tetragonal SrMg8Hg16Cd7S32 (I-42m)
functional: HSEsol
net magnetic moment μ: 0.00 Bohr magnetons per atom

hexagonal Hf6CrSb2 (P-62m)
functional: r2SCAN
DOS at EF: 0.53 per eV per atom

hexagonal Bi2Si3O9 (P6_3/m), native Si interstitial
functional: r2SCAN with HSE06 band edges
number of unpaired electrons per defect of charge +4: 0.00
number of unpaired electrons per defect of charge +2: 0.00
number of unpaired electrons per defect of charge +1: 1
number of unpaired electrons per defect of charge 0: 0.00
number of unpaired electrons per defect of charge -2: 2
number of unpaired electrons per defect of charge -3: 1

monoclinic ScInBr4 (C2/m)
functional: r2SCAN+rVV10
scandium electric field gradient (Vzz): -3.25 ×10²¹ V/m²
ηQ(Sc): 0.30
size of the Sc NMR quadrupolar coupling CQ: 17.3 MHz
highest nuclear quadrupole resonance frequency of scandium: 3.67 MHz
indium electric field gradient (Vzz): -4.23 ×10²¹ V/m²
ηQ(In): 0.57

tetragonal Ag4AlSn (P4/mmm)
functional: r2SCAN
interband contribution to ε2 at 0.5 eV: 101
interband contribution to ε2 at 0.75 eV: 58
interband contribution to ε2 at 1 eV: 46
interband contribution to ε2 at 1.25 eV: 46
interband contribution to ε2 at 1.5 eV: 37
interband contribution to ε2 at 2 eV: 22

tetragonal Y5Ni2Ge (I4/mcm)
functional: r2SCAN
net magnetic moment μ: 0.00 Bohr magnetons per atom

hexagonal La2O3, Al–N defect pair (Al_La–N_O)
functional: HSE06
remark: the host may rearrange around Al_La–N_O(+7); Al_La–N_O(+7) may not be converged; shallow levels aren't counted
maximum stable charge: 7 e

1L-Mo0.75W0.25Se2/1L-WSe2
functional: r2SCAN+rVV10 with HSE06 band edges
remark: this method failed a lab check: barrier for holes
valence band discontinuity ΔEv (positive if higher in WSe2): 0.272 eV

tetragonal ZrSiO4 (I4_1/amd), P–P defect pair (P_Si–P_Si)
functional: PBE0
(2+/0) thermodynamic transition level above the valence band edge: 5.76 eV
(0/2-) thermodynamic transition level above the valence band edge: 6.21 eV

orthorhombic Ba2TmInSe5 (Cmc2_1)
functional: r2SCAN+rVV10 and r2SCAN
elastic stiffness constant C44: 20.7 GPa
elastic stiffness constant C55: 34.1 GPa
elastic stiffness constant C66: 26.2 GPa

monoclinic Hf3CoSi3 (C2/m), (100) face
functional: r2SCAN
γ_surf: 2.27 J/m²

IrAl5 (Pmmm)
functional: PET-OMAD-S (machine-learned potential)
cell volume per atom: 14.9 Å3/atom

Ruddlesden–Popper Li2La2Ti3O10, p-type carriers
functional: r2SCAN + spin-orbit coupling
absolute Seebeck coefficient S(T = 600 K) at doping level N = 1e+18 cm⁻³: 832 uV/K
absolute Seebeck coefficient S(T = 600 K) at doping level N = 1e+19 cm⁻³: 634 uV/K
absolute Seebeck coefficient S(T = 600 K) at doping level N = 1e+20 cm⁻³: 436 uV/K
absolute Seebeck coefficient S(T = 600 K) at doping level N = 1e+21 cm⁻³: 238 uV/K

trigonal PdTi3S6 (P-31c)
functional: r2SCAN
remark: metallic, and in good metals electrons carry most of the heat
bulk/shear modulus ratio: 1.94
longitudinal wave speed cL: 5.40 km s⁻¹
transverse speed of sound: 2.98 km s⁻¹
mean sound speed: 3.33 km s⁻¹
Debye temperature θD: 377 K
minimum lattice thermal conductivity: 0.92 W/(m·K)

tetragonal Hf2FeCoIr2In2 (P-4m2)
functional: r2SCAN + spin-orbit coupling
Hf orbital moment for magnetization along the c axis: -0.005 Bohr magnetons
Fe orbital moment for magnetization along the c axis: 0.084 Bohr magnetons
Co orbital moment for magnetization along the c axis: 0.053 Bohr magnetons
Hf orbital moment for magnetization along [110]: -0.006 Bohr magnetons
Fe orbital moment for magnetization along [110]: 0.078 Bohr magnetons
Co orbital moment for magnetization along [110]: 0.054 Bohr magnetons

tetragonal Ba2AgGa (P4/mmm)
functional: r2SCAN
barium electric field gradient (Vzz): -3.93 ×10²¹ V/m²
ηQ(Ba): 0.34
size of the Ba NMR quadrupolar coupling CQ: 22.4 MHz
highest nuclear quadrupole resonance frequency of barium: 11.4 MHz
silver electric field gradient (Vzz): 1.24 ×10²¹ V/m²
ηQ(Ag): 0.00